r2SCAN+SOC run on orthorhombic AuNa₂RbO₂ (Pnnm) finished: r2SCAN band gap with spin-orbit coupling = 2.36 eV
hybrid DFT (HSE06) run on Ag3NbSeTe3 (Ima2), Cm order with 42% unlike pairs finished: theoretical density = 5.493 g/cm3, avg. NN distance rNN = 2.623 Å, lattice parameter a = 8.956 Å, lattice constant b = 9.228 Å, unit cell dimension c = 12.85 Å
r2SCAN+rVV10 run on amorphous As₂₄Ga₁₄Sb₁₄Se₄₈ (remark: a learned potential made the glass) finished: cv (harmonic, 500 K) = 0.296 J/(g K), cv (harmonic, 600 K) = 0.298 J/(g K)
DFT (r2SCAN) run on La5PdCu2 (I4/mcm) finished: theoretical E_gap = 0.0 eV
SOGGA11-X run on ilmenite-type ZnGeO₃ (R3̄) finished: theoretical Eg^dir = 6.776 eV
r2SCAN shifted to the HSE06 gap run on RbCu(CO3)2 (R-3) finished: ordinary refractive index at 589 nm = 4.85, nc(589 nm) = 2.80
DFT (r2SCAN) run on orthorhombic AuNi₃La₄ (Pmm2) finished: L* = 79, a* value = 1, yellowness (b*) = 2, C*ab = 2
PBEsol+SOC run on hexagonal Ta₂Hf (P6₃/mmc) finished: superconducting energy gap = 0.49 meV, relative spread of the superconducting gap = 53 %, superconducting London penetration depth = 88 nm, coherence length ξ = 54 nm, Sommerfeld constant γ including the electron-phonon factor (1 + λ) = 17 mJ/(K² mol of formula units), sum of the spin-up and spin-down DOS at the Fermi energy = 1.38 per eV per atom
r2SCAN+rVV10 run on orthorhombic ordered Mg₀.₇₅Zn₀.₂₅Se (Pmn2₁) finished: theoretical density = 3.75 g/cm3, ΔE vs. competing phases = 25 meV atom⁻¹, atomisation energy per atom = 3.53 eV per atom
DFT (r2SCAN) run on rhombohedral RhY₃O₆ (R3̄) finished: Vzz(Y) = -5.97 ×10²¹ V/m², asymmetry parameter of the electric field gradient at Y = 0.66
GW (G0W0 from r2SCAN) run on monoclinic ordered Ba₀.₂Sr₀.₈O (C2/m) finished: theoretical E_gap = 5.1 eV
DFT (LDA) run on rhombohedral ordered Sn₀.₂₅Ge₀.₇₅S₀.₅Se₀.₅ (R3m) finished: lowest zone-center optical phonon frequency (negative if imaginary) = 55.62 1/cm
r2SCAN+rVV10 run on BaSn3As3 (R-3) finished: imaginary part of the dielectric constant due to interband transitions at 0.5 eV = 9.2, imaginary part of the dielectric constant due to interband transitions at 0.75 eV = 9.3, imaginary part of the dielectric constant due to interband transitions at 1 eV = 11, imaginary part of the dielectric constant due to interband transitions at 1.25 eV = 5.5, imaginary part of the dielectric constant due to interband transitions at 1.5 eV = 6.3, imaginary part of the dielectric constant due to interband transitions at 2 eV = 5.0
PBEsol+SOC run on tetragonal Pb₃Sr₂ (P4/mbm) finished: superconducting energy gap = 0.17 meV, relative spread of the superconducting gap = 26 %, superconducting London penetration depth = 84 nm, coherence length ξ = 360 nm, Sommerfeld constant γ including the electron-phonon factor (1 + λ) = 9.3 mJ/(K² mol of formula units), sum of the spin-up and spin-down DOS at the Fermi energy = 0.48 per eV per atom
DFT (r2SCAN) run on monoclinic Ti₄PdS₈ (C2/m) finished: imaginary part of the dielectric constant due to interband transitions at 3 eV = 7.6, imaginary part of the dielectric constant due to interband transitions at 5 eV = 8.4
r2SCAN+SOC run on AlSe (P63/mmc), electrons finished: Seebeck coefficient S at T = 300 K and doping concentration 1e+18 cm⁻³ = -520 uV/K, Seebeck coefficient S at T = 300 K and doping concentration 1e+19 cm⁻³ = -324 uV/K, Seebeck coefficient S at T = 300 K and doping concentration 1e+20 cm⁻³ = -149 uV/K, Seebeck coefficient S at T = 300 K and doping concentration 1e+21 cm⁻³ = -42 uV/K
r2SCAN+rVV10 run on rhombohedral Cu₃Ba₂ (R3̄m) finished: modulus of rigidity = 10 GPa, Young's modulus E = 28 GPa
DFT (r2SCAN) run on tetragonal HgPt₅P (P4/mmm) finished: incompressibility = 218 GPa
r2SCAN+U run on monoclinic PdCoBi₂O₆ (P2₁/c) finished: Vzz(Bi) = 6.62 ×10²¹ V/m², asymmetry parameter of the electric field gradient at Bi = 0.81, absolute value of the nuclear quadrupole coupling constant of bismuth = 67.6 MHz, highest NQR transition frequency for Bi = 10.6 MHz, Vzz(Co) = 9.28 ×10²¹ V/m², asymmetry parameter of the electric field gradient at Co = 0.29
DFT (r2SCAN) run on monoclinic Np₂SrS₅ (P2₁/c) finished: average QTAIM charge of Sr = 1.55 e, average QTAIM charge of Np = 2.05 e, average QTAIM charge of S = -1.13 e
DFT (r2SCAN) run on IrPtGe (F-43m) finished: density of states at the Fermi level with spin-orbit coupling = 0.32 per eV per atom
r2SCAN+U+rVV10 run on Mn2IBr2F (P3m1) finished: formation energy relative to the convex hull = 113 meV atom⁻¹, theoretical density = 4.84 g/cm3, ΔHf (incl. SOC) = -1.457 eV per atom
r2SCAN+SOC run on AgInZrS4 (Imma) (remark: The undoped crystal's own electrons and holes change the coefficient by 10 μV/K or more up to 10¹⁸ per cm³ at 900 K, and the second set's often at heavier doping and lower temperature too. Those values hang on the gap, and on giving electrons and holes the same relaxation time. r2SCAN usually makes a gap too narrow. HSE06 gives these bands a gap of 1.45 eV) finished: thermoelectric power of the undoped crystal at 600 K with density-of-states scattering = -726 uV/K, thermoelectric power of the undoped crystal at 900 K with density-of-states scattering = -485 uV/K
r2SCAN+rVV10 run on rhombohedral Al₃Cu₂Ni₂ (R3m), substitutional Pd impurity at the Ni site (site 2 of 2), 12.5% Pd finished: D(E) averaged from about 0.4 eV below to about 0.4 eV above EF = 0.497 states/eV per atom